DFT results

Calculations on La$_2$MgSi$_2$ [P4/mbm] with PBE yield a unit cell volume of 253.3 Å³ and a number of atoms in the cell of 10.

Calculations on zirconium [Fm-3m] with PET-OMAD-S (machine-learned potential) yield a unit cell volume (4 atoms) of 88.85 Å³.

Calculations on Rh$_3$Si$_9$Y$_8$ [Pm] with r2SCAN yield a unit cell volume (20 atoms) of 393.6 Å³.

With PET-OMat-S (machine-learned potential), we obtain for Co$_2$MoTa$_3$ [Fmm2] a unit cell volume (24 atoms) of 364.3 Å³.

Calculations on cubic perovskite potassium tin iodide [Pm-3m] with PBEsol yield a unit cell volume of 228.3 Å³ and a number of atoms in the cell of 5.

Calculations on Co$_5$Pd [Amm2] with MEAM (force field) yield a unit cell volume (24 atoms) of 285.1 Å³.

With r2SCAN, we obtain for Pt$_2$TaV [P4/mmm] a unit cell volume (4 atoms) of 60.68 Å³.

With r2SCAN, we obtain for N$_3$UZr$_2$ [Pnma] a unit cell volume (Z = 4) of 308.9 Å³.

Calculations on CaZr2Ag2 [I4/mmm] with r²SCAN+SOC yield a unit cell volume (10 atoms) of 239.9 Å³.

Calculations on NiAs-type CuSn with rVV10 yield a unit cell volume of 79.46 Å³, a number of atoms in the cell of 4 and a volume per atom of 19.87 Å³.

Calculations on Fe$_5$Ni$_3$ [R32] with r²SCAN+rVV10 yield a unit cell volume (hexagonal axes, 24 atoms) of 276.6 Å³.

Calculations on CsRbSr2Sb2 [P4mm] with HSE06 yield a unit cell volume of 284.1 Å³ and a number of formula units Z of 1.

With LDA, we obtain for CdHg$_2$SeTe$_2$ [P3m1] a unit cell volume (Z = 1) of 189.3 Å³.

With PBE0, we obtain for CuAl2-type diiron boride a unit cell volume of 112.3 Å³, a number of formula units Z of 4 and a volume per atom of 9.360 Å³.

With r2SCAN, we obtain for HfZrN2 [P63/mmc] a unit cell volume of 95.04 Å³ and a number of atoms in the cell of 8.

With PBE, we obtain for AlScO3 [Pm-3m] a unit cell volume (Z = 1) of 48.44 Å³ and a volume per atom of 9.687 Å³.

Calculations on cubic SrTiO3 [Pm-3m] with PET-OMat-S (machine-learned potential) yield a unit cell volume (5 atoms) of 61.29 Å³.

With PET-MAD-S 1.6 (machine-learned potential), we obtain for AlLa$_3$O [Pm-3m] a unit cell volume of 125.7 Å³, a number of formula units Z of 1 and a volume per atom of 25.13 Å³.

Calculations on layered perovskite rubidium tetrafluoromanganate(II) with r²SCAN+U+rVV10 yield a unit cell volume (Z = 2) of 243.6 Å³ and a volume per atom of 17.40 Å³.

With PBEsol, we obtain for FeGaMn$_2$N [P4/mmm] (remark: doubtful: it relaxed to a cell whose proportions differ from the given one's by over 8%) a unit cell volume of 51.34 Å³ and a number of formula units Z of 1.

Calculations on NbMoCu2Al4 [P-4m2] with MS-PBEl yield a unit cell volume (Z = 1) of 117.2 Å³.

Calculations on AsBaFMn [P4/nmm] with r²SCAN+rVV10 yield a unit cell volume of 171.7 Å³ and a number of formula units Z of 2.

Calculations on CaBi2HfO6 [R3] with MS-B86bl yield a unit cell volume (hexagonal axes, 30 atoms) of 461.2 Å³.

Calculations on Al$_6$TiW [P4/mmm] with PET-MAD-S 1.6 (machine-learned potential) yield a unit cell volume (Z = 1) of 120.9 Å³.